Calculated properties

r2SCAN+U predicts that Y2NiCoO6 (R-3) has a bulk over shear modulus of 3.06, a longitudinal sound speed of 6.51 km/s, a transverse sound speed of 3.10 km/s, a mean sound speed of 3.49 km/s, a Debye temperature of 473 K and a minimum lattice thermal conductivity of 1.5 W/(m K). r2SCAN+rVV10 predicts that La4P3S (Cmmm) (remark: metallic, and in good metals electrons carry most of the heat) has a bulk over shear modulus of 1.67, a longitudinal sound speed of 5.28 km/s, a transverse sound speed of 3.05 km/s, a mean sound speed of 3.38 km/s, a Debye temperature of 335 K and a minimum lattice thermal conductivity of 0.70 W/(m K). r2SCAN gives Mg3NiRh2Sn3 (P-62m) (remark: metallic, and in good metals electrons carry most of the heat) a bulk over shear modulus of 2.32, a longitudinal sound speed of 4.74 km/s, a transverse sound speed of 2.48 km/s, a mean sound speed of 2.77 km/s, a Debye temperature of 317 K and a minimum lattice thermal conductivity of 0.80 W/(m K). r2SCAN+rVV10 predicts that KNdS2 (R-3m) has a bulk over shear modulus of 1.56, a longitudinal sound speed of 4.74 km/s, a transverse sound speed of 2.78 km/s, a mean sound speed of 3.09 km/s, a Debye temperature of 305 K and a minimum lattice thermal conductivity of 0.63 W/(m K). r2SCAN gives Ti4NbRu5 (P4/mmm) (remark: metallic, and in good metals electrons carry most of the heat) a bulk over shear modulus of 2.17, a longitudinal sound speed of 6.51 km/s, a transverse sound speed of 3.48 km/s, a mean sound speed of 3.89 km/s, a Debye temperature of 473 K and a minimum lattice thermal conductivity of 1.3 W/(m K). r2SCAN gives Co2TiIn (Fm-3m) (remark: metallic, and in good metals electrons carry most of the heat) a bulk over shear modulus of 1.65, a longitudinal sound speed of 5.70 km/s, a transverse sound speed of 3.30 km/s, a mean sound speed of 3.66 km/s, a Debye temperature of 452 K and a minimum lattice thermal conductivity of 1.2 W/(m K). r2SCAN+rVV10 predicts that Cs2Sc2Sb2S (I4/mmm) (remark: metallic, and in good metals electrons carry most of the heat) has a bulk over shear modulus of 1.77, a longitudinal sound speed of 3.41 km/s, a transverse sound speed of 1.94 km/s, a mean sound speed of 2.16 km/s, a Debye temperature of 199 K and a minimum lattice thermal conductivity of 0.39 W/(m K). r2SCAN predicts that ScNi4Al8 (I4/mmm) (remark: metallic, and in good metals electrons carry most of the heat) has a bulk over shear modulus of 1.49, a longitudinal sound speed of 7.57 km/s, a transverse sound speed of 4.51 km/s, a mean sound speed of 4.99 km/s, a Debye temperature of 620 K and a minimum lattice thermal conductivity of 1.6 W/(m K). r2SCAN gives AgPN2 (I-42d) a bulk over shear modulus of 2.24, a longitudinal sound speed of 7.10 km/s, a transverse sound speed of 3.75 km/s, a mean sound speed of 4.20 km/s, a Debye temperature of 561 K and a minimum lattice thermal conductivity of 1.6 W/(m K). r2SCAN predicts that PdAuAl4 (P4/mmm) (remark: metallic, and in good metals electrons carry most of the heat) has a bulk over shear modulus of 2.86, a longitudinal sound speed of 5.18 km/s, a transverse sound speed of 2.53 km/s, a mean sound speed of 2.84 km/s, a Debye temperature of 325 K and a minimum lattice thermal conductivity of 0.84 W/(m K). r2SCAN predicts that VRu3P2 (Pmc21) (remark: metallic, and in good metals electrons carry most of the heat) has a bulk over shear modulus of 2.17, a longitudinal sound speed of 6.67 km/s, a transverse sound speed of 3.57 km/s, a mean sound speed of 3.98 km/s, a Debye temperature of 503 K and a minimum lattice thermal conductivity of 1.4 W/(m K). r2SCAN+rVV10 gives C18H20Li2O12 (P-1) a bulk over shear modulus of 2.23, a longitudinal sound speed of 4.17 km/s, a transverse sound speed of 2.21 km/s, a mean sound speed of 2.47 km/s, a Debye temperature of 355 K and a minimum lattice thermal conductivity of 1.1 W/(m K). r2SCAN+rVV10 predicts that YbAgBi (P63mc) (remark: metallic, and in good metals electrons carry most of the heat) has a bulk over shear modulus of 2.36, a longitudinal sound speed of 2.89 km/s, a transverse sound speed of 1.50 km/s, a mean sound speed of 1.68 km/s, a Debye temperature of 170 K and a minimum lattice thermal conductivity of 0.38 W/(m K). r2SCAN gives LaMn2Al10 (Cmcm) (remark: metallic, and in good metals electrons carry most of the heat) a bulk over shear modulus of 1.39, a longitudinal sound speed of 6.51 km/s, a transverse sound speed of 3.94 km/s, a mean sound speed of 4.36 km/s, a Debye temperature of 508 K and a minimum lattice thermal conductivity of 1.2 W/(m K). r2SCAN+rVV10 gives germanium arsenide (GeAs) (R3m) a bulk over shear modulus of 1.42, a longitudinal sound speed of 3.72 km/s, a transverse sound speed of 2.24 km/s, a mean sound speed of 2.48 km/s, a Debye temperature of 255 K and a minimum lattice thermal conductivity of 0.55 W/(m K). r2SCAN predicts that SrCaGe (P-62m) has a bulk over shear modulus of 1.38, a longitudinal sound speed of 4.44 km/s, a transverse sound speed of 2.70 km/s, a mean sound speed of 2.98 km/s, a Debye temperature of 283 K and a minimum lattice thermal conductivity of 0.56 W/(m K).